We ran PBEsol+SOC on SrMoF6 in P312 and found that its total magnetic moment per atom is 0.2 Bohr magnetons per atom.
When a N-on-O antisite in N12 O1 P6 Zn4 in No. 217 is calculated with r²SCAN with HSE06 band edges (remark: further charges may be stable), the zero-phonon line energy E_ZPL for capture of an electron by the defect with charge 0 is 3.64 eV, the lattice reorganization energy λ (e⁻ capture, initial q = 0) is 0.79 eV, the ⟨ħω⟩ (e⁻ capture, initial q = 0) is 51 meV, the lower-bound estimate of the Huang–Rhys parameter S for electron trapping in charge state 0 is 15.4, the classical energy barrier to non-radiative electron capture by the defect in charge state 0 is 2.59 eV and the free-to-bound emission peak (radiative electron capture, initial q = 0) is 2.86 eV.
We ran r2SCAN meta-GGA on Ba8 Ge2 Sn1 in No. 12 and found that its density of states at the Fermi level is 0.38 per eV per atom.
When O6 Pb1 S1 Sr1 in No. 149 is calculated with DFT (PBEsol), the ΔH_f is -1.4 eV per atom.
We ran HSE06 hybrid DFT on the Ti 2p3/2 core level of O6 Pb2 Ti1 Zr1 in No. 107 and found that its core-electron binding energy (CEBE) measured from the VB top is 455.86 eV.
When BaTe3 in P-421m is calculated with PET-MAD-S 1.6 (machine-learned potential), the average volume per atom is 36 Å^3/atom.
When the 121Sb Mössbauer spectrum of VSb3(PO4)6 in P1 is calculated with r2SCAN meta-GGA, the mean isomer shift δ with respect to InSb is 9.75 mm/s.
We ran r²SCAN with HSE06 band edges on an Al-on-Ge substitution in Cu1 Dy3 Ge1 Se7 in No. 173 (in the growth that favours it most) (remark: further charges may be stable) and found that its defect formation energy E^f for a mid-gap Fermi level is 0.23 eV.